Calculated properties

- tetragonal CaAl2Cu4 (I4/mmm): PET-OMAD-S (machine-learned potential) arithmetic mean of the Voigt and Reuss shear moduli 45.01 GPa, aggregate Young's modulus Y (VRH) 116.6 GPa, elastic stiffness c11 169.8 GPa, elastic stiffness c12 76.09 GPa, elastic stiffness c13 41.41 GPa, elastic stiffness c33 197.5 GPa
- tetragonal Co2CuAl4 (I4/mmm): PET-OMat-S (machine-learned potential) arithmetic mean of the Voigt and Reuss shear moduli 33.85 GPa, aggregate Young's modulus Y (VRH) 91.73 GPa, elastic stiffness c11 166.2 GPa, elastic stiffness c12 72.93 GPa, elastic stiffness c13 83.61 GPa, elastic stiffness c33 138.4 GPa
- hexagonal V4ZnC2P (P-6m2): PET-OMAD-S (machine-learned potential) arithmetic mean of the Voigt and Reuss shear moduli 103.7 GPa, aggregate Young's modulus Y (VRH) 260.5 GPa, elastic stiffness c11 300.1 GPa, elastic stiffness c12 88.31 GPa, elastic stiffness c13 138.0 GPa, elastic stiffness c33 271.9 GPa
- tetragonal Mn3Fe3Co2Pt2 (P4mm): PET-OMat-S (machine-learned potential) arithmetic mean of the Voigt and Reuss shear moduli 60.86 GPa, aggregate Young's modulus Y (VRH) 163.7 GPa, elastic stiffness c11 216.2 GPa, elastic stiffness c12 132.2 GPa, elastic stiffness c13 169.6 GPa, elastic stiffness c33 222.1 GPa
- Cd3Zn3S5Se (P3m1): Stillinger-Weber (force field) arithmetic mean of the Voigt and Reuss shear moduli 38.10 GPa, aggregate Young's modulus Y (VRH) 97.80 GPa, elastic stiffness c11 130.0 GPa, elastic stiffness c12 48.45 GPa, elastic stiffness c13 46.38 GPa, elastic stiffness c33 135.0 GPa
- TiNbSi4 (F222): PET-OMAD-S (machine-learned potential) arithmetic mean of the Voigt and Reuss shear moduli 111.8 GPa, aggregate Young's modulus Y (VRH) 268.2 GPa, νH 0.199, speed of sound (longitudinal, polycrystalline) 7.749 km s⁻¹, polycrystalline transverse sound velocity 4.748 km s⁻¹, ΘD (elastic) 645.6 K
- cubic Mg4InNbO8 (F-43m): PET-MAD-S 1.6 (machine-learned potential) arithmetic mean of the Voigt and Reuss shear moduli 64.12 GPa, aggregate Young's modulus Y (VRH) 166.1 GPa, elastic stiffness c11 188.3 GPa, elastic stiffness c12 108.5 GPa, elastic stiffness c44 88.12 GPa, νH 0.295
- ScTi3N4 (P63/mmc): GFN1-xTB (tight binding) arithmetic mean of the Voigt and Reuss shear moduli 75.30 GPa, aggregate Young's modulus Y (VRH) 195.9 GPa, elastic stiffness c11 293.7 GPa, elastic stiffness c12 133.9 GPa, elastic stiffness c13 103.5 GPa, elastic stiffness c33 225.7 GPa
- CaAuO2 (C2/m): PET-OMAD-S (machine-learned potential) arithmetic mean of the Voigt and Reuss shear moduli 36.13 GPa, aggregate Young's modulus Y (VRH) 96.89 GPa, νH 0.341, speed of sound (longitudinal, polycrystalline) 4.294 km s⁻¹, polycrystalline transverse sound velocity 2.110 km s⁻¹, ΘD (elastic) 294.3 K
- La2PAs (R-3m): r2SCAN arithmetic mean of the Voigt and Reuss shear moduli 45.73 GPa, aggregate Young's modulus Y (VRH) 113.4 GPa, elastic stiffness c11 130.1 GPa, elastic stiffness c12 38.53 GPa, elastic stiffness c13 49.29 GPa, elastic stiffness c33 119.5 GPa
- trigonal InCdBiBr6 (P312): PET-OMAD-S (machine-learned potential) arithmetic mean of the Voigt and Reuss shear moduli 5.13 GPa, aggregate Young's modulus Y (VRH) 14.02 GPa, elastic stiffness c11 29.31 GPa, elastic stiffness c12 18.06 GPa, elastic stiffness c13 13.50 GPa, elastic stiffness c33 18.00 GPa
- MoAs (P63/mmc): PET-OMat-S (machine-learned potential) arithmetic mean of the Voigt and Reuss shear moduli 96.39 GPa, aggregate Young's modulus Y (VRH) 243.2 GPa, νH 0.262, speed of sound (longitudinal, polycrystalline) 5.854 km s⁻¹, polycrystalline transverse sound velocity 3.326 km s⁻¹, ΘD (elastic) 434.3 K
- tetragonal TaCo2 (I4/mmm): r2SCAN (remark: doubtful: the cell is unstable against strain in DFT) arithmetic mean of the Voigt and Reuss shear moduli 94.81 GPa, aggregate Young's modulus Y (VRH) 247.2 GPa, νH 0.304, speed of sound (longitudinal, polycrystalline) 5.200 km s⁻¹, polycrystalline transverse sound velocity 2.760 km s⁻¹, ΘD (elastic) 387.7 K
- tetragonal TaW2N3 (P4/mmm): MACE-MPA-0 (machine-learned potential) arithmetic mean of the Voigt and Reuss shear moduli 76.48 GPa, aggregate Young's modulus Y (VRH) 208.5 GPa, elastic stiffness c11 430.9 GPa, elastic stiffness c12 169.1 GPa, elastic stiffness c13 153.1 GPa, elastic stiffness c33 474.4 GPa
- orthorhombic ordered Hf0.5Zr0.5PS (Imm2): PET-MAD-S 1.6 (machine-learned potential) arithmetic mean of the Voigt and Reuss shear moduli 69.87 GPa, aggregate Young's modulus Y (VRH) 175.0 GPa, νH 0.252, speed of sound (longitudinal, polycrystalline) 5.891 km s⁻¹, polycrystalline transverse sound velocity 3.391 km s⁻¹, ΘD (elastic) 427.6 K
- tetragonal Ag3BiSe4 (I-42m): PET-OMat-S (machine-learned potential) arithmetic mean of the Voigt and Reuss shear moduli 9.20 GPa, aggregate Young's modulus Y (VRH) 25.80 GPa, elastic stiffness c11 51.65 GPa, elastic stiffness c12 40.45 GPa, elastic stiffness c13 40.60 GPa, elastic stiffness c33 50.46 GPa